Simulation summary

r2SCAN+rVV10 with HSE06 band edges predicts that Li on Mg's site in Cu2MgSiTe4 [I-42m] (in the growth that favours it most) has a formation energy E_f of the defect with charge 0 for a Fermi level at the top of the valence band of 0.53 eV and a formation energy E_f of the defect with charge -1 for a Fermi level at the top of the valence band of 0.60 eV. r2SCAN with HSE06 band edges gives a V_As center in PtSi₃As₂ [P1] (at (0.94, 0.56, 0.59) on Wyckoff site 1a, growth optimized to form this defect) (remark: further charges may be stable) a formation energy E_f of the defect with charge 0 for a Fermi level at the top of the valence band of 2.52 eV and a formation energy E_f of the defect with charge -1 for a Fermi level at the top of the valence band of 2.93 eV.